Calculated properties

Within r²SCAN, Sc₄Ag₃Ga in R-3m is found to have an atomic volume of 20 A^3/atom.

Within HSE06, Al₄PAsSb₂ in Cm is found to have an atomic volume of 25 A^3/atom.

Sr₃Pt₂Cu₄ in C2/m was studied in r²SCAN, where its atomic volume equals 22 A^3/atom.

Within MACE-MPA-0 (machine-learned potential), MoCrPt₆ in P4/mmm ((100)-plane biaxial strain: +2%) is found to have an atomic volume of 16 A^3/atom.

MoNbS4 in Pmmn was studied in HSE06+D3(BJ), where its atomic volume equals 17 A^3/atom.

Within HSE06+D3, CaSb2F12 in P-4m2 is found to have an atomic volume of 16 A^3/atom.

Within PBEsol, Sr2ScSbO6 in Fm-3m is found to have an atomic volume of 13 A^3/atom.

Within r²SCAN, Y₂TiO₅ in P2₁/c is found to have an atomic volume of 12 A^3/atom.

MgCdSeTe in R3m ((10-10)-plane biaxial strain: -2%) was studied in r²SCAN, where its atomic volume equals 30 A^3/atom.

La₂RhPdP₂ in P-6m2 was studied in r²SCAN, where its atomic volume equals 21 A^3/atom.

Within r²SCAN, K₃TlBe₂F₈ in P-3m1 is found to have an atomic volume of 17 A^3/atom.

CeNi9Si2 in I41/amd was studied in r²SCAN, where its atomic volume equals 12 A^3/atom.

Within WC, TaRhNiAu in I-4m2 is found to have an atomic volume of 15 A^3/atom.

LaRuGeSi2 in I4mm was studied in r²SCAN, where its atomic volume equals 19 A^3/atom.

Rb₁₁SbTe₄ in I4/m was studied in HSE06+D3, where its atomic volume equals 45 A^3/atom.

NaTlSO₄ in P31c was studied in r²SCAN, where its atomic volume equals 17 A^3/atom.